First-principles data

DFT-r2SCAN gives La4V3O12(PO4) (space group P1, no. 1) a volume of the conventional unit cell (Z = 1) of 327.8 Å³.

MACE-MPA-0+D3(BJ) (machine-learned potential) predicts that Li4TaNb3O12 (space group R3, no. 146) has a volume of the conventional unit cell (hexagonal axes, 60 atoms) of 643.3 Å³.

r2SCAN+rVV10 predicts that beta-Li2SO4 (space group P21/c) has a volume of the conventional unit cell of 319.5 Å³, a number of formula units Z of 4 and a volume per atom of 11.41 Å³.

PET-OMat-S (machine-learned potential) predicts that Ti4GeSi3 (space group R3, no. 146) has a volume of the conventional unit cell (hexagonal axes) of 372.8 Å³ and a number of atoms in the cell of 24.